Calculated properties

Within MACE-MPA-0 (machine-learned potential), RuRhCr2P4 [Pm] (remark: not the ground state) is found to have a cell volume (Z = 1) of 104.0 Å³. YScIn2N4 [Pmmm, no. 47] was studied in DFT-PBE, where its cell volume equals 106.8 Å³ and its number of formula units Z equals 1. Within DFT-r2SCAN, Ir2CuSn [Fm-3m, no. 225] is found to have a cell volume of 237.8 Å³ and a number of atoms in the cell of 16. Within DFT-PBEsol, Ba3HfTi2O9 [Cmm2, no. 35] is found to have a cell volume (Z = 2) of 397.2 Å³. Cs6Cr5S8 [Cm] was studied in DFT-r2SCAN, where its cell volume (38 atoms) equals 1216 Å³. Within DFT-r2SCAN, Eu4ZrN4 [C2/m, no. 12] is found to have a cell volume of 311.4 Å³, a number of formula units Z of 2 and a volume per atom of 17.30 Å³. Within DFT-PBEsol, gold(III) oxide [Fdd2, no. 43] is found to have a cell volume (40 atoms) of 526.8 Å³. Na2Cd3Se4 [P-43m, no. 215] was studied in DFT-PBEsol, where its cell volume equals 249.9 Å³ and its number of atoms in the cell equals 9. ScCuSe2 [C2/m, no. 12] was studied in PET-OMat-S+D3(BJ) (machine-learned potential), where its cell volume (16 atoms) equals 317.1 Å³. TiGaTa2C4 [P2/m] was studied in DFT-r2SCAN, where its cell volume equals 86.28 Å³ and its number of atoms in the cell equals 8. Within DFT-r2SCAN, pyrargyrite (silver thioantimonite) [R3c, no. 161] is found to have a cell volume (hexagonal axes) of 958.0 Å³, a number of formula units Z of 6 and a volume per atom of 22.81 Å³. Within r2SCAN-L, LiAgO [Cmmm] is found to have a cell volume (12 atoms) of 145.9 Å³. Within DFT-PBEsol, Ga2SiO5 [Pnma] is found to have a cell volume (32 atoms) of 363.1 Å³. Within DFT-PBE, TlHF2 [P4/mmm] is found to have a cell volume of 75.48 Å³ and a number of formula units Z of 1. Within DFT-r2SCAN, Mg2ZnP2 [P3m1] is found to have a cell volume of 91.15 Å³, a number of formula units Z of 1 and a volume per atom of 18.23 Å³. AlInSe2 [Cm] was studied in PET-OMAD-S (machine-learned potential), where its cell volume equals 180.2 Å³, its number of atoms in the cell equals 8 and its volume per atom equals 22.52 Å³. Within r2SCAN+U+rVV10, Gd2W4O15 [P21/c, no. 14] is found to have a cell volume of 669.5 Å³, a number of formula units Z of 2 and a volume per atom of 15.94 Å³. V2CrFe [Fm-3m, no. 225] was studied in DFT-PBEsol, where its cell volume (Z = 4) equals 184.8 Å³. Within DFT (LDA), GaAlAsSb [P3m1, no. 156] is found to have a cell volume (8 atoms) of 202.8 Å³. ScAg5 [P-62m, no. 189] was studied in PET-OMAD-S (machine-learned potential), where its cell volume (Z = 1) equals 103.3 Å³. Within PET-OMat-S (machine-learned potential), Fe3Ir4Si [I4/mmm, no. 139] (remark: not the ground state) is found to have a cell volume (16 atoms) of 212.0 Å³. Ta6Mo [I4/mmm, no. 139] was studied in DFT-r2SCAN, where its cell volume (14 atoms) equals 247.9 Å³. LiMg32Pt16Sn15 [Fmm2] was studied in DFT-r2SCAN, where its cell volume (256 atoms) equals 4966 Å³. ScCd2InO5 [P63/mmc, no. 194] was studied in DFT-PBEsol, where its cell volume equals 258.0 Å³, its number of formula units Z equals 2 and its volume per atom equals 14.33 Å³. Within DFT-HSE06, ZrNiSi3 [Cmmm, no. 65] is found to have a cell volume of 296.2 Å³ and a number of atoms in the cell of 20. CsRh3PbSe2 [R-3m, no. 166] was studied in DFT-r2SCAN, where its cell volume (hexagonal axes, Z = 3) equals 582.3 Å³. Ba2C2Te [C2/m] was studied in HISS, where its cell volume (10 atoms) equals 310.5 Å³. FeGaCrO4 [P4122] was studied in DFT-r2SCAN, where its cell volume equals 293.2 Å³ and its number of formula units Z equals 4. CaLa2MnO6 [R-3, no. 148] was studied in MACE-MPA-0+D3(BJ) (machine-learned potential), where its cell volume (hexagonal axes, Z = 3) equals 394.1 Å³. FeCoAl4O8 [F-43m] was studied in DFT-PBEsol (remark: not the ground state), where its cell volume equals 533.2 Å³ and its number of formula units Z equals 4. Ca2BiIO6 [R3] was studied in DFT-HSE06, where its cell volume (hexagonal axes) equals 478.5 Å³ and its number of atoms in the cell equals 30. Within DFT-r2SCAN, K2GaAlSn4 [Cc, no. 9] is found to have a cell volume of 939.2 Å³ and a number of formula units Z of 4.